First-principles data

rhombohedral Ni2Tm5B3 in R-3m by DFT (PBE) => volume of the conventional unit cell (hexagonal axes) 564.3 Å³, number of atoms in the cell 30
B2 RuSc by DFT (r2SCAN) => volume of the conventional unit cell 32.58 Å³, number of atoms in the cell 2, volume per atom 16.29 Å³
trigonal Mg2CaP2 in P-3m1 by DFT (r2SCAN) => volume of the conventional unit cell (5 atoms) 107.6 Å³
rhombohedral PbMg5 in R32 by EAM (force field) => volume of the conventional unit cell (hexagonal axes, Z = 3) 425.9 Å³